At the PBEsol level, Si3Ge5 in Pm shows a unit cell volume of 174.5 Å³ and a number of formula units Z of 1.
At the PET-MAD-S 1.6 (machine-learned potential) level, CoB in Pnma shows a volume of the conventional unit cell (8 atoms) of 60.24 Å³.
According to r2SCAN+rVV10, rhombohedral Sb2Se3 in R-3m has a unit cell volume (hexagonal axes) of 407.7 Å³ and a number of formula units Z of 3.
According to SevenNet-l3i5 (machine-learned potential), YCo2Ni2B in C222 has a volume of the unit cell of 297.1 Å³ and a number of atoms in the cell of 24.
At the r2SCAN level, Sr3SnSe in P3m1 shows a volume of the conventional unit cell (Z = 1) of 194.9 Å³ and a volume per atom of 38.98 Å³.
According to PBE+D3(BJ), InB5N6 in Amm2 has a unit cell volume of 249.5 Å³ and a number of formula units Z of 2.
According to PET-OMAD-S+D3(BJ) (machine-learned potential), AlSiS in R-3m has a unit-cell volume (hexagonal axes) of 365.6 Å³ and a number of atoms in the cell of 18.
According to PET-OMAD-S (machine-learned potential), ZrTeO5 in Amm2 has a cell volume of 211.0 Å³ and a number of formula units Z of 2.
According to r2SCAN, PbBe4HfO7 in P6_3mc has a unit-cell volume (Z = 2) of 244.7 Å³.
According to EAM (force field), Fe5Co2Pd2Ni in Amm2 (remark: doubtful: it relaxed to a cell whose proportions differ from the given one's by over 8%) has a unit-cell volume of 242.5 Å³ and a number of formula units Z of 2.
According to r2SCAN, ZrGeO4 in I4_1/amd has a volume of the conventional unit cell of 282.7 Å³, a number of formula units Z of 4 and a volume per atom of 11.78 Å³.
According to PBEsol, GeSe2 in I-42d has a volume of the unit cell of 322.0 Å³ and a number of atoms in the cell of 12.
According to MACE-MPA-0+D3(BJ) (machine-learned potential), Sr2ZrSnO6 in I4/m has a unit cell volume of 275.4 Å³ and a number of formula units Z of 2.
At the EAM (force field) level, Co3Pd2Ni3 in P3m1 shows a cell volume of 97.38 Å³ and a number of atoms in the cell of 8.
According to r2SCAN+U, α-MnMoO4-type CrVO4 has a unit cell volume (Z = 8) of 564.5 Å³.
At the PET-OMAD-S (machine-learned potential) level, KLi6AsO6 in R-3m shows a unit cell volume (hexagonal axes) of 391.5 Å³, a number of formula units Z of 3 and a volume per atom of 9.321 Å³.
According to LDA, Mg2ZnN2 in I4/mmm has a unit cell volume of 115.6 Å³, a number of formula units Z of 2 and a volume per atom of 11.56 Å³.
At the HSE06 level, K2NaInF6 in Fm-3m shows a unit cell volume of 640.8 Å³ and a number of atoms in the cell of 40.
At the r2SCAN+rVV10 level, Pb3I4Br2 in R-3m shows a volume of the unit cell (hexagonal axes, 27 atoms) of 1084 Å³.
According to r2SCAN, TiZn7 in Fm-3m has a unit cell volume (Z = 4) of 470.4 Å³ and a volume per atom of 14.70 Å³.
According to SOGGA11, Ti2CoAl3 in Cmmm has a unit cell volume (Z = 2) of 185.1 Å³.
According to r2SCAN, LaMg2In in Fm-3m has a unit cell volume (16 atoms) of 401.8 Å³.
At the r2SCAN level, U3AsP3 in R3c shows a unit cell volume (hexagonal axes) of 884.1 Å³ and a number of formula units Z of 6.
At the LAK level, YGa3 in Pm-3m shows a unit cell volume of 81.03 Å³ and a number of atoms in the cell of 4.
At the PBEsol level, Hf2GaSi3 in R-3m shows a unit cell volume (hexagonal axes, Z = 3) of 277.0 Å³ and a volume per atom of 15.39 Å³.
According to mBEEF, Bi2Si2O7 in C2/m has a unit-cell volume (22 atoms) of 308.1 Å³.
At the r2SCAN+rVV10 level, NaOs2Si2 in I4/mmm shows a volume of the unit cell of 162.6 Å³ and a number of atoms in the cell of 10.
According to revPBE, HfTiO4 in I4_1/a has a conventional cell volume of 265.6 Å³ and a number of atoms in the cell of 24.
At the r2SCAN level, Sc3Ni2Si3 in Cmcm shows a volume of the unit cell (32 atoms) of 499.5 Å³.
According to PBEsol, Cd4BeTe5 in R3m has a cell volume (hexagonal axes, 30 atoms) of 951.3 Å³.
According to r2SCAN, In6WO12 in R-3 has a conventional cell volume (hexagonal axes) of 706.7 Å³ and a number of atoms in the cell of 57.
At the r2SCAN level, TaVW6 in Cmmm shows a cell volume V of 252.5 Å³, a number of formula units Z of 2 and a volume per atom of 15.78 Å³.